Simulation summary

Cs3Ru2As3 [P21/m]
functional: hybrid DFT (HSE06)
calculated VBM–CBM gap: 0.00 eV